When the (100) surface of RbLiBr2 [Immm] (6.4 Å film) is calculated with PBEsol+D3, the surface electron affinity χ is 2.04 eV.

We ran rVV10 on a 2D sheet of RhBr3 [C2/m, monoclinic] (4 layers) and found that its surface electron affinity χ is 5.07 eV.

We ran r2SCAN+D3(BJ)-ATM on the (010) surface of Ga3Al2PAs4 [Cm] (8.0 Å film) and found that its surface electron affinity χ is 4.04 eV.

Experimentally, V2O5 (Pmmn) has a surface electron affinity of 6.46 eV. When the (100) surface of B-V2O5 [C2/c] (ending in O over V, from the bulk band edges) is calculated with r2SCAN, the surface electron affinity χ is 7.36 eV.

When the Cs3SmP2S8(101) surface [P2_1/c, monoclinic] (Cs (out of CsS) termination above half a layer of S, S, S (out of CsS), S (out of CsS), 2 P (out of CsP2S), CsS (out of CsP2S), Cs (out of CsS), Sm, 2 S, Cs (out of CsS), 2 S, half a layer of S, S, S (out of CsS) and 2 S, from the bulk band edges) is calculated with HSE06 (remark: 4f levels left out), the surface electron affinity χ is 1.88 eV.

We ran r2SCAN on the C40 CrSi2(10-10) surface (half a layer of Cr termination above 2 Si, from the bulk band edges) and found that its surface electron affinity χ is 3.47 eV.

We ran HSE06 on the InGaVF6(0001) surface [P312, trigonal] (half a layer of In termination above 3 F, from the bulk band edges) and found that its surface electron affinity χ is 1.71 eV.

We ran HSE06 on the defect chalcopyrite ZnGa2Se4(102) surface (ZnGa2Se3 termination above Se, from the bulk band edges) and found that its surface electron affinity χ is 4.06 eV.

We ran PBEsol on the InGaPSb(11-20) surface [P3m1, trigonal] (4.2 Å film) and found that its surface electron affinity χ is 3.91 eV.

We ran r2SCAN+rVV10 on the NH4AlF4(100) surface [P4_2/mbc, tetragonal] (F termination above H, from the bulk band edges) and found that its surface electron affinity χ is 1.45 eV.

When the Al2AsP(110) surface [I-42d, tetragonal] (Al2AsP termination above Al2AsP, from the bulk band edges) is calculated with r2SCAN, the surface electron affinity χ is 3.93 eV.

We ran HSE06 on the (0001) surface of TiP2O6F2 [P-3m1] (ending in F over P, from the bulk band edges) and found that its surface electron affinity χ is 4.98 eV.

When the Mg2Ge3O8(100) surface [C2/m, monoclinic] (Mg termination above 4 O, from the bulk band edges) is calculated with HSE06, the surface electron affinity χ is 1.25 eV.

We ran HSE06 on the Zn5Te4Se(11-20) surface [P3m1, trigonal] (Zn5Te4Se termination above Zn5Te4Se, from the bulk band edges) and found that its surface electron affinity χ is 3.96 eV.

We ran PBEsol+D3(BJ) on the GaB4As5(100) surface [Imm2, orthorhombic] (6.9 Å film) and found that its surface electron affinity χ is 4.68 eV.

When the (100) surface of orthorhombic FeGaO3 [Pna21] (ending in O (out of 3 O) over 2 O (out of 3 O) and Fe2Ga2O3, from the bulk band edges) is calculated with r2SCAN+U, the surface electron affinity χ is 4.71 eV.